Compound; Space group; Case; Functional; Remark; Result
Pt2Fe3; P4/mmm; -; PBEsol; -; room-temperature resistivity 5.2 μΩ-cm
Ge5Si11; Cm; Al_Ge, 2a position (0.87, 0, 0.06), optimal growth conditions for forming this defect; r2SCAN with HSE06 band edges; -; "formation energy at the VBM for charge state 0 0.90 eV; formation energy at the VBM for charge state -1 0.92 eV"
BaCu2O4; I41/a; S substituting for O, 1 in 16; HSE06; doubtful: it includes the strain energy of another functional's geometry; substitution energy 1.87 eV
ZnV2C MAX phase; -; -; r2SCAN; -; "free-carrier plasma energy without interband screening 2.27 eV; energy of the lowest plasmon mode 14.57 eV; α_s (opaque sample) 44 %; VLT (10 nm film) 20 %; width of the hyperbolic region 0.00 eV; ⟨ε_2^inter⟩ (800–2500 nm) 42"
Ti(0001) on Li2O(111) (antifluorite structure); -; -; r2SCAN+rVV10 with HSE06 band edges; -; n-SBH 3.49 eV
Al2RuTi; F-43m; -; PBEsol+DMFT; -; "highest long-lived on-site d-electron moment in the paramagnetic (PM) phase 0.038 μ_B; maximum instantaneous local moment of a d shell 1.615 μ_B"
Sc2O2S (scandium oxysulfide); P63/mmc; Sc_i; r2SCAN with HSE06 band edges; further charges may be stable; "zero-phonon line energy E_ZPL for capture of a hole by the defect with charge +1 1.77 eV; reorganization energy for hole capture by the q = +1 defect 0.48 eV; peak photon energy emitted if hole capture by the +1 charge state is radiative 1.29 eV; emission bandwidth at 300 K for hole capture by a center of charge +1 0.43 eV"
PtSr2Se; R-3m; -; PBEsol; -; wavenumber of the lowest-lying optical phonon at the Brillouin zone centre (negative if imaginary) 80.16 cm-1
PdCuRbF5; Imma; -; HSE06; -; theoretical electronic band gap 2.32 eV
Al3Ga4AuLa2; P-4m2; -; r2SCAN; -; "L* (CIELAB colour) 83; a* 0.00; yellowness (b*) 2; CIE 1976 a,b chroma 2"
InCuPdRh; F-43m; -; r2SCAN; -; "L* (CIELAB colour) 79; a* -1; yellowness (b*) 4; CIE 1976 a,b chroma 4"
PuYBaO6; P-31c; -; r2SCAN; -; formation energy -3.03 eV atom⁻¹
Pb5ZrTi4O15 (PZT 20/80); Cmm2; -; r2SCAN; -; "largest component of the Pockels tensor 19.5 pm/V; maximum n³r 278 pm/V; max. EO figure of merit n³r/ε_r (ε_r parallel to the field) 6.73 pm/V"
Ru3Al2; I4/mmm; (001) surface, slab: large; r2SCAN; -; ΔE_F* (r2SCAN) -2.17 eV
2D heterostructure MoSe2/BiClTe; -; -; r2SCAN+rVV10; -; "binding energy E_b 13.81 meV/Å^2; interlayer spacing 3.657 Å"
largely disordered SrW electrode on amorphous HfO2, interfacial oxygen 2 nm⁻²; -; -; r2SCAN with HSE06 band edges; "a learned potential made the glass; doubtful"; p-SBH 4.564 eV